Calculations on LiNb6Cl19 in Pmma with r²SCAN+rVV10 yield an in-plane m<sub>e</sub>* of 12 mₑ, an n-type DOS effective mass of 7.1 mₑ, an effective DOS N<sub>c</sub> (T = 300 K) of 4.7e+20 cm^-3, a splitting between the lowest and second-lowest conduction bands of 0.00 eV, a valence-band hole effective mass of 5.2 mₑ and an in-plane hole effective mass of 5.2 mₑ. Calculations on C18H6Ag2N14 in P21/c with r²SCAN+rVV10 yield an in-plane m<sub>e</sub>* of 13 mₑ, an n-type DOS effective mass of 14 mₑ, an effective DOS N<sub>c</sub> (T = 300 K) of 1.3e+21 cm^-3, a splitting between the lowest and second-lowest conduction bands of 0.00 eV, a valence-band hole effective mass of 16 mₑ and an in-plane hole effective mass of 12 mₑ. With r²SCAN+rVV10, we obtain for AuGaI<sub>2</sub>Br<sub>2</sub> in P1 an in-plane m<sub>e</sub>* of 0.69 mₑ, an n-type DOS effective mass of 0.70 mₑ, an effective DOS N<sub>c</sub> (T = 300 K) of 1.5e+19 cm^-3, a splitting between the lowest and second-lowest conduction bands of 0.87 eV, a valence-band hole effective mass of 1.6 mₑ and an in-plane hole effective mass of 1.5 mₑ. Calculations on CrF<sub>4</sub> in P2<sub>1</sub>/c with r²SCAN+U+rVV10 yield an in-plane m<sub>e</sub>* of 14 mₑ, an n-type DOS effective mass of 4.8 mₑ, an effective DOS N<sub>c</sub> (T = 300 K) of 2.6e+20 cm^-3, a splitting between the lowest CB and the next like-spin CB of 0.04 eV, a separation between the spin-up and spin-down conduction band minima of 1.53 eV and a valence-band hole effective mass of 18 mₑ. Calculations on MnMo<sub>2</sub>O<sub>8</sub> in P-1 with r²SCAN+U+rVV10 yield an in-plane m<sub>e</sub>* of 2.2 mₑ, an n-type DOS effective mass of 5.6 mₑ, an effective DOS N<sub>c</sub> (T = 300 K) of 3.4e+20 cm^-3, a splitting between the lowest CB and the next like-spin CB of 0.27 eV, a valence-band hole effective mass of 4.3 mₑ and an in-plane hole effective mass of 4.2 mₑ.